Calculated properties

[DFT (PBEsol)] Co2Dy2Mg (#71), under 1.5 GPa pressure: cell length a = 4.141 Å, cell parameter along the b axis = 5.515 Å, c lattice constant = 7.963 Å, D_calc = 8.532 g/cm3, mean NN distance = 2.566 Å, ⟨d_NN⟩ (Dy site, 15-fold coordination) = 3.148 Å
[r2SCAN meta-GGA] Cr2TmSi2 (#139): C11 = 158 GPa, C12 = 83.6 GPa, C13 = 58.2 GPa, C33 = 229 GPa, C44 = 87.7 GPa, C66 = 74.0 GPa
[r2SCAN meta-GGA] Al5PdCa (#123): shortest Pd–Al bond length = 2.57 Å, shortest Al–Al bond length = 2.76 Å, shortest Ca–Al bond length = 2.98 Å
[DFT (PBEsol)] Sr4Sb2O (I4mm): average electron effective mass = 0.20 m_0
[r2SCAN with HSE06 band edges] Ca3SbBO3 (#194), carbon-on-antimony substitution (C(Sb)), optimal growth conditions for forming the defect: defect formation energy at the valence band maximum (q = +2) = 4.32 eV, defect formation energy at the valence band maximum (q = +1) = 4.34 eV, defect formation energy at the valence band maximum (q = 0) = 5.06 eV, defect formation energy at the valence band maximum (q = -1) = 6.39 eV
[r2SCAN+U] PtFeBa2O6 (#225): bare plasma frequency ω_pl = 1.91 eV, root-mean-square Fermi velocity = 2.37 ×10⁵ m/s, figure of merit ρ_0λ = 32.9 ×10⁻¹⁶ Ω m², transport spin polarization P_t = -100 %
[r2SCAN+rVV10] Pt2Te (#63): average Pt Bader charge = -0.21 e, average Te Bader charge = 0.43 e
[r2SCAN meta-GGA] marcasite FeS2, calculated at 600 K: a-axis κ_ph within one 100 nm crystallite = 17 W/(m K), lattice thermal conductivity along the b axis within a single 100 nm grain = 18 W/(m K), lattice contribution to the thermal conductivity along c within one grain of size 100 nm = 26 W/(m K)